Simulation summary

When AsTe$_{2}$ (space group P2$_{1}$) is calculated with r2SCAN+rVV10 shifted to the HSE06 gap, the refractive index at 589 nm for light polarized along b is 4.55, the n (λ = 589 nm, E at 33° to a) is 5.47 and the principal refractive index at 589 nm (axis inclined 18° to c) is 6.24. We ran r2SCAN shifted to the HSE06 gap on BaTi$_{3}$Nb$_{4}$O$_{17}$ (space group Cmcm) and found that its a-axis refractive index at 589 nm is 2.30, its refractive index at 589 nm for light polarized along b is 2.33 and its c-axis refractive index at 589 nm is 2.35. We ran r2SCAN+rVV10 shifted to the HSE06 gap on C6H6AsBrO3 (space group P21/c) and found that its refractive index at 589 nm for light polarized along b is 1.74, its n (λ = 589 nm, E at 25° to a) is 1.74 and its principal refractive index at 589 nm (axis inclined 51° to c) is 2.03. When PbZnBr4 (space group I41/amd) is calculated with r2SCAN shifted to the HSE06 gap+SOC, the index of refraction at 589 nm for light polarized perpendicular to the c-axis is 2.25 and the c-axis refractive index at 589 nm is 2.23. We ran r2SCAN+rVV10 shifted to the HSE06 gap on Li$_{2}$MgZrTe$_{4}$ (space group P2/m) and found that its index of refraction at 589 nm approximately perpendicular to the bc-plane is 3.39, its refractive index at 589 nm for light polarized along b is 4.29 and its principal refractive index at 589 nm (axis inclined 9° to c) is 4.26. When Sr$_{3}$CaV$_{4}$O$_{12}$ (space group Cm) is calculated with r2SCAN+U shifted to the HSE06 gap, the n (λ = 589 nm, E at 4° to a) is 3.30, the n(589 nm) nearly ⊥ ab is 3.58 and the refractive index at 589 nm for light polarized along b is 4.24. When GdBiO$_{3}$ (space group Cm) is calculated with r2SCAN shifted to the HSE06 gap, the a-axis refractive index at 589 nm is 2.12, the refractive index along c* at a wavelength of 589 nm is 2.16 and the refractive index at 589 nm for light polarized along b is 2.17. When Na$_{2}$Ga$_{2}$GeO$_{6}$ (space group C2/m) is calculated with r2SCAN shifted to the HSE06 gap, the refractive index along c* at a wavelength of 589 nm is 1.71, the a-axis refractive index at 589 nm is 1.80 and the refractive index at 589 nm for light polarized along b is 1.80. When C$_{8}$H$_{8}$OS$_{2}$ (space group P2$_{1}$) is calculated with r2SCAN+rVV10 shifted to the HSE06 gap, the refractive index at 589 nm for light polarized along b is 1.80, the index of refraction at 589 nm approximately perpendicular to the bc-plane is 1.93 and the principal refractive index at 589 nm (axis inclined 5° to c) is 2.05. When Ba$_{14}$Sn$_{3}$As$_{12}$ (space group R3) is calculated with r2SCAN+rVV10 shifted to the HSE06 gap, the index of refraction at 589 nm for light polarized perpendicular to the c-axis is 4.21 and the c-axis refractive index at 589 nm is 3.53. We ran r2SCAN shifted to the HSE06 gap on AgBi$_{2}$Se$_{3}$F (space group P2$_{1}$/m) and found that its refractive index at 589 nm for light polarized along b is 4.30, its n (λ = 589 nm, E at 47° to a) is 4.32 and its principal refractive index at 589 nm (axis inclined 32° to c) is 5.65. When La4N2S3 (space group Pnnm) is calculated with r2SCAN shifted to the HSE06 gap, the a-axis refractive index at 589 nm is 2.63, the refractive index at 589 nm for light polarized along b is 2.68 and the c-axis refractive index at 589 nm is 2.64. When K$_{6}$Na$_{3}$GaP$_{4}$ (space group P6$_{3}$/mmc) is calculated with r2SCAN+rVV10 shifted to the HSE06 gap, the index of refraction at 589 nm for light polarized perpendicular to the c-axis is 3.02 and the c-axis refractive index at 589 nm is 2.51. When Hg$_{9}$(AsO$_{4}$)$_{4}$ (space group R3c) is calculated with r2SCAN shifted to the HSE06 gap, the index of refraction at 589 nm for light polarized perpendicular to the c-axis is 2.31 and the c-axis refractive index at 589 nm is 2.52. We ran r2SCAN shifted to the HSE06 gap on CaTi$_{2}$O$_{5}$ (space group Pmmn) and found that its a-axis refractive index at 589 nm is 1.96, its refractive index at 589 nm for light polarized along b is 1.99 and its c-axis refractive index at 589 nm is 2.09. When Ba$_{2}$LaWO$_{6}$ (space group P2$_{1}$/c) is calculated with r2SCAN+U shifted to the HSE06 gap, the refractive index along c* at a wavelength of 589 nm is 1.97, the refractive index at 589 nm for light polarized along b is 2.10 and the a-axis refractive index at 589 nm is 2.10. We ran r2SCAN+U shifted to the HSE06 gap on Ag$_{2}$NiScF$_{7}$ (space group Imm2) and found that its a-axis refractive index at 589 nm is 1.61, its refractive index at 589 nm for light polarized along b is 1.60 and its c-axis refractive index at 589 nm is 1.60. When Ca$_{5}$BC$_{4}$Cl$_{3}$ (space group Cmcm) is calculated with r2SCAN shifted to the HSE06 gap, the a-axis refractive index at 589 nm is 2.09, the refractive index at 589 nm for light polarized along b is 2.12 and the c-axis refractive index at 589 nm is 2.71. We ran r2SCAN+rVV10 shifted to the HSE06 gap on Y$_{3}$CBr$_{5}$ (space group P-1) and found that its refractive index for 589 nm light polarised at an angle of 5° to the b-axis is 2.01, its n (λ = 589 nm, E at 30° to a) is 2.53 and its principal refractive index at 589 nm (axis inclined 21° to c) is 3.68. When Tl$_{2}$Ag$_{2}$PuSe$_{4}$ (space group C2/m) is calculated with r2SCAN+rVV10 shifted to the HSE06 gap, the n (λ = 589 nm, E at 32° to a) is 2.80, the refractive index for 589 nm light polarised at an angle of 32° to the b-axis is 2.92 and the n(589 nm) nearly ⊥ ab is 3.00. We ran r2SCAN+rVV10 shifted to the HSE06 gap on K$_{2}$CaUTe$_{4}$ (space group P2/m) and found that its principal refractive index at 589 nm (axis inclined 31° to c) is 2.39, its refractive index at 589 nm for light polarized along b is 2.64 and its n (λ = 589 nm, E at 13° to a) is 2.72. When C$_{8}$H$_{12}$Cl$_{2}$CuN$_{6}$ (space group P2$_{1}$/c) is calculated with r2SCAN+rVV10 shifted to the HSE06 gap, the refractive index along c* at a wavelength of 589 nm is 1.58, the refractive index at 589 nm for light polarized along b is 1.69 and the a-axis refractive index at 589 nm is 1.75. We ran r2SCAN shifted to the HSE06 gap on MgSc$_{2}$HfN$_{4}$ (space group P2/m) and found that its n (λ = 589 nm, E at 32° to a) is 3.27, its refractive index at 589 nm for light polarized along b is 3.62 and its principal refractive index at 589 nm (axis inclined 51° to c) is 3.69. We ran r2SCAN shifted to the HSE06 gap on RbH2PO3S (space group Cm) and found that its n (λ = 589 nm, E at 33° to a) is 1.63, its refractive index at 589 nm for light polarized along b is 1.65 and its principal refractive index at 589 nm (axis inclined 16° to c) is 1.77. When Cs$_{2}$Cd$_{2}$O$_{3}$ (space group P2$_{1}$/c) is calculated with r2SCAN shifted to the HSE06 gap, the principal refractive index at 589 nm (axis inclined 22° to c) is 2.18, the refractive index at 589 nm for light polarized along b is 2.22 and the n (λ = 589 nm, E at 47° to a) is 2.26. We ran r2SCAN+U shifted to the HSE06 gap on Mg$_{2}$VO$_{2}$(BO$_{3}$) (space group Pbam) and found that its a-axis refractive index at 589 nm is 1.82, its refractive index at 589 nm for light polarized along b is 1.77 and its c-axis refractive index at 589 nm is 1.98. We ran r2SCAN shifted to the HSE06 gap on CaGeO$_{3}$ (space group R-3) and found that its index of refraction at 589 nm for light polarized perpendicular to the c-axis is 1.87 and its c-axis refractive index at 589 nm is 1.84. When Cs$_{2}$AgCl$_{2}$F$_{2}$ (space group Cmce) is calculated with r2SCAN+rVV10 shifted to the HSE06 gap, the a-axis refractive index at 589 nm is 1.97, the refractive index at 589 nm for light polarized along b is 1.85 and the c-axis refractive index at 589 nm is 1.85. We ran r2SCAN+rVV10 shifted to the HSE06 gap on Ta$_{4}$OTe$_{9}$I$_{4}$ (space group C2/c) and found that its n (λ = 589 nm, E at 9° to a) is 3.42, its n(589 nm) nearly ⊥ ab is 4.13 and its refractive index at 589 nm for light polarized along b is 4.24. We ran r2SCAN+rVV10 shifted to the HSE06 gap on Na2Ga2GeSe6 (space group Fdd2) and found that its a-axis refractive index at 589 nm is 2.50, its refractive index at 589 nm for light polarized along b is 2.49 and its c-axis refractive index at 589 nm is 2.47. We ran r2SCAN shifted to the HSE06 gap on Ag$_{2}$Zr(PO$_{4}$)$_{2}$ (space group P-3) and found that its index of refraction at 589 nm for light polarized perpendicular to the c-axis is 1.77 and its c-axis refractive index at 589 nm is 1.78. We ran r2SCAN shifted to the HSE06 gap on Li3CuB3O7 (space group #2) and found that its n (λ = 589 nm, E at 27° to a) is 1.52, its refractive index for 589 nm light polarised at an angle of 22° to the b-axis is 1.68 and its principal refractive index at 589 nm (axis inclined 19° to c) is 1.69.